CaLuNi2P2 in No. 194 was studied in r2SCAN meta-GGA, where its cell volume equals 202.0 Å³ and its number of atoms in the cell equals 12. K2CoFeTe3 in No. 8 was studied in r2SCAN meta-GGA, where its cell volume equals 430.6 Å³ and its number of atoms in the cell equals 14. TiTa2Nb6 in P-31m was studied in SevenNet-0 (machine-learned potential), where its volume of the conventional unit cell (Z = 1) equals 163.4 Å³. molybdenum(VI) oxide in No. 191 was studied in r2SCAN meta-GGA, where its unit cell volume (Z = 3) equals 178.5 Å³.